Computed values

Sn2SSe (Pmn21); PET-MAD-S 1.6 (machine-learned potential); cell volume V: 214.1 Å³; number of formula units Z: 2
As1 Sb3 (Pmm2, #25); r2SCAN+rVV10; cell volume V (4 atoms): 113.2 Å³
Ag1 F2 K1 (R-3m, #166); PET-MAD-S 1.6+D3(BJ) (machine-learned potential); cell volume V (hexagonal axes): 246.0 Å³; number of formula units Z: 3
rock-salt TaC; DFT-r2SCAN; cell volume V (Z = 4): 88.88 Å³; volume per atom: 11.11 Å³